Calculated properties

Formula, Symmetry, Functional, Result
cinnabar-type CdTe, -, SevenNet-l3i5 (machine-learned potential), volume of the conventional unit cell 194.0 Å³; number of atoms in the cell 6
As4 Hg1 In4 Te1, "R3m, no. 160", GGA-PBEsol, "volume of the conventional unit cell (hexagonal axes, 30 atoms) 880.9 Å³; volume per atom 29.36 Å³"
Al1 Ga4 N1 P4, "P1, no. 1", GFN1-xTB (tight binding), unit-cell volume 201.1 Å³; number of formula units Z 1
monoclinic NiP2, C2/c, optB86b-vdW, unit cell volume (12 atoms) 175.6 Å³
Cu2 Mg1 Ti1, "P4/mmm, no. 123", PET-OMat-S (machine-learned potential), unit cell volume (4 atoms) 60.54 Å³
TaPtS4, P2/m, PBE+D3(BJ), volume of the conventional unit cell (6 atoms) 114.6 Å³
Al1 Au6 Pd1, "I4/mmm, no. 139", HISS+SOC, volume of the unit cell (16 atoms) 264.9 Å³
Ca1 N4, "Pnma, no. 62", GGA-PBEsol, unit cell volume 242.8 Å³; number of formula units Z 4
Am1 O6 Os1 Ra2, "Fm-3m, no. 225", r²SCAN, volume of the unit cell 625.6 Å³; number of atoms in the cell 40
As2 Ga1 In3 N2, "Pmm2, no. 25", PET-MAD-S 1.6 (machine-learned potential), volume of the unit cell 160.4 Å³; number of formula units Z 1; volume per atom 20.05 Å³
Cd7 Ge1 Mg8 P32 Sn16, "P-4, no. 81", HSEsol, cell volume V 1579 Å³; number of atoms in the cell 64
Sr3TiVO7, I4mm, r2SCAN+U, unit cell volume 307.0 Å³; number of formula units Z 2; volume per atom 12.79 Å³